formula  space group  method  remark  result
IrCoGe2Si2  #166  PET-OMat-S (machine-learned potential)  -  elastic stiffness constant C44 50.09 GPa; Hill-averaged Poisson ratio 0.386; polycrystalline P-wave velocity 4.823 km s⁻¹; vt (polycrystal) 2.082 km s⁻¹; θD^el 282.0 K
ZrIn2Cl6  #162  rev-vdW-DF2  -  elastic stiffness constant C44 1.84 GPa
V2NbTa2N5  #156  PET-OMAD-S (machine-learned potential)  -  elastic stiffness constant C44 199.0 GPa; Hill-averaged Poisson ratio 0.222; polycrystalline P-wave velocity 7.484 km s⁻¹; vt (polycrystal) 4.476 km s⁻¹; θD^el 688.8 K
Nb3TiSi2Sn2  #156  PET-OMAD-S (machine-learned potential)  -  elastic stiffness constant C44 117.5 GPa; Hill-averaged Poisson ratio 0.304; polycrystalline P-wave velocity 5.294 km s⁻¹; vt (polycrystal) 2.811 km s⁻¹; θD^el 353.0 K
Zn4Be3S5Se2  #160  MACE-MPA-0 (machine-learned potential)  -  elastic stiffness constant C44 31.79 GPa; Hill-averaged Poisson ratio 0.292; polycrystalline P-wave velocity 5.790 km s⁻¹; vt (polycrystal) 3.135 km s⁻¹; θD^el 392.3 K
AuCaP  #194  DFT-PBEsol  -  elastic stiffness constant C44 31.42 GPa; Hill-averaged Poisson ratio 0.289; polycrystalline P-wave velocity 4.192 km s⁻¹; vt (polycrystal) 2.285 km s⁻¹; θD^el 278.3 K
In6NP4As  #156  GFN1-xTB (tight binding)  -  elastic stiffness constant C44 10.84 GPa; Hill-averaged Poisson ratio 0.369; HV (empirical estimate) 2.710 GPa; polycrystalline P-wave velocity 4.183 km s⁻¹; vt (polycrystal) 1.903 km s⁻¹; θD^el 217.9 K
Cd2AlBiO6  R3  SevenNet-l3i5 (machine-learned potential)  -  elastic stiffness constant C44 61.83 GPa; Hill-averaged Poisson ratio 0.301; polycrystalline P-wave velocity 5.391 km s⁻¹; vt (polycrystal) 2.876 km s⁻¹; θD^el 414.4 K
Rb2GeBr4  #139  PET-MAD-S 1.6 (machine-learned potential)  -  elastic stiffness constant C44 4.48 GPa; Hill-averaged Poisson ratio 0.308; polycrystalline P-wave velocity 2.810 km s⁻¹; vt (polycrystal) 1.480 km s⁻¹; θD^el 148.3 K
Al2Ga5P3Sb4  #160  SevenNet-0 (machine-learned potential)  -  elastic stiffness constant C44 11.82 GPa; Hill-averaged Poisson ratio 0.338; HV (empirical estimate) 2.565 GPa; polycrystalline P-wave velocity 3.912 km s⁻¹; vt (polycrystal) 1.936 km s⁻¹; θD^el 219.2 K
Sc4Ag2ZnAl  R-3m  HSE03  doubtful: differences from other cells or methods may come from unequal k-meshes, smearings or other settings  elastic stiffness constant C44 31.77 GPa
GaInPt  #129  PET-OMat-S (machine-learned potential)  -  elastic stiffness constant C44 21.76 GPa; Hill-averaged Poisson ratio 0.380; polycrystalline P-wave velocity 3.393 km s⁻¹; vt (polycrystal) 1.491 km s⁻¹; θD^el 183.6 K
PbGeO4  #113  DFT-PBEsol  -  elastic stiffness constant C44 62.94 GPa; Hill-averaged Poisson ratio 0.319
Al2Cu3Ti  #123  PET-OMat-S (machine-learned potential)  -  elastic stiffness constant C44 96.26 GPa; Hill-averaged Poisson ratio 0.320; polycrystalline P-wave velocity 5.684 km s⁻¹; vt (polycrystal) 2.923 km s⁻¹; θD^el 408.4 K
NiIr4Ru4  #139  SevenNet-l3i5 (machine-learned potential)  -  elastic stiffness constant C44 154.5 GPa; Hill-averaged Poisson ratio 0.349; polycrystalline P-wave velocity 5.271 km s⁻¹; vt (polycrystal) 2.538 km s⁻¹; θD^el 352.7 K
MoCrNb2Ta8  #139  SevenNet-0 (machine-learned potential)  -  elastic stiffness constant C44 12.52 GPa; Hill-averaged Poisson ratio 0.455; polycrystalline P-wave velocity 4.061 km s⁻¹; vt (polycrystal) 1.168 km s⁻¹; θD^el 152.5 K